Task: estimate the PET-OMAD-S (machine-learned potential) result for the zirconium tantalum carbide ZrTa2C3 [No. 139].
Answer: volume of the conventional unit cell 137.2 Å³ and number of formula units Z 2

Task: estimate the HSEsol result for Au4CuBi4 [I-42m].
Answer: volume of the conventional unit cell 419.3 Å³ and number of formula units Z 2

Q: What does SevenNet-0 (machine-learned potential) give for the Na-Au compound NaAu [No. 225]?
A: The volume of the conventional unit cell (Z = 4) is 246.0 Å³.

Q: What does DFT-r2SCAN give for the neodymium nitride NdN [No. 216]?
A: The volume of the conventional unit cell (8 atoms) is 166.8 Å³.

Q: What does SevenNet-0 (machine-learned potential) give for the indium aluminum nitride InAlN2 [No. 160]?
A: The volume of the conventional unit cell (hexagonal axes) is 159.5 Å³ and the number of formula units Z is 3.

Q: What does DFT-HSE06 give for the Ba-Eu-Cu-Al compound BaEu2Cu6Al3 [No. 12]?
A: The volume of the conventional unit cell (24 atoms) is 526.8 Å³ and the volume per atom is 21.95 Å³.

Q: What does PBE+D3 give for ZnO [F-43m]?
A: The volume of the conventional unit cell (8 atoms) is 97.18 Å³ and the volume per atom is 12.15 Å³.

Q: What does DFT-PBEsol give for C15 TiCo2?
A: The volume of the conventional unit cell (24 atoms) is 280.3 Å³ and the volume per atom is 11.68 Å³.

Q: What does DFT-PBEsol give for the indium silver lithium sulfide InAg3Li4S4 [No. 215]?
A: The volume of the conventional unit cell is 227.8 Å³, the number of formula units Z is 1 and the volume per atom is 18.98 Å³.

Q: What does DFT-PBEsol give for MgPd8 [I4/mmm]?
A: The volume of the conventional unit cell is 263.8 Å³ and the number of formula units Z is 2.

Q: What does r2SCAN+U give for CrTiOsO6 [P42nm]?
A: The volume of the conventional unit cell (Z = 2) is 188.3 Å³.

Q: What does GFN1-xTB (tight binding) give for Al2 As3 Ga2 Sb1 [No. 38]?
A: The volume of the conventional unit cell (16 atoms) is 382.5 Å³ and the volume per atom is 23.91 Å³.